First-principles data

Q: What does PET-OMat-S (machine-learned potential) give for As2Mg4N [I4/mmm]?
A: The volume of the conventional unit cell is 241.9 Å³, the number of atoms in the cell is 14 and the volume per atom is 17.28 Å³.

Q: What does PET-OMAD-S (machine-learned potential) give for As2In3Sb [I-4m2]?
A: The unit cell volume (12 atoms) is 363.5 Å³.

Task: estimate the r2SCAN result for MgZr12Al3 [P-6m2].
Answer: volume of the unit cell (16 atoms) 342.7 Å³

Task: estimate the HSE06 result for As2Cd3HgP3Sb3 [P1].
Answer: conventional cell volume (12 atoms) 317.2 Å³